Computed values

Calculations on Y3O4 [C2/m] with r2SCAN yield a density of 5.24 g/cc, an E_hull (compound itself excluded from the hull) of 57 meV per atom and an atomization energy per atom of 7.02 eV atom⁻¹.
With r2SCAN, we obtain for Cu2HfSe2S [C2/m] a formation energy relative to the convex hull of 5 meV per atom, an atomization energy per atom of 4.61 eV atom⁻¹, a density of 6.79 g/cc and a spin-orbit-corrected formation energy per atom of -0.912 eV atom⁻¹.
With r2SCAN, we obtain for Y5Ru2O12 [C2/m] (at 600 K) an a-axis lattice thermal conductivity of 4.7 W/m·K, a b-axis lattice thermal conductivity of 6.8 W/m·K and a κL,c of 4.0 W/m·K.
Calculations on La2Fe3Ge5 [C2/m] with r2SCAN yield a magnetic moment per atom of 0.00 Bohr magnetons per atom.
Calculations on Ba4B8TeO19 [Cc] with r2SCAN yield a splitting of the top two valence bands of 0.00 eV.
Calculations on the C_Si-O_i complex in 4H-SiC with HSE06 (remark: C_Si–O_i(+3) can rearrange into a lower defect; the host may rearrange around C_Si–O_i(+3); C_Si–O_i can rearrange into a lower defect) yield a metastable (3+/2+) charge transition level above the VBM of 0.17 eV and a metastable (3+/2+) charge transition level below the CBM of 2.97 eV.
With r2SCAN, we obtain for cubic BaZrO3 (remark: has imaginary modes) a frequency of the most unstable phonon mode of -22 cm⁻¹, a maximum phonon frequency of 800 cm⁻¹ and a highest longitudinal-optic mode frequency at the Brillouin zone centre of 691 cm⁻¹.
Calculations on TaV6Mo2 [C2/m] with r2SCAN yield a saturation magnetization of 0.13 T and a spin polarisation at the Fermi level of -8 %.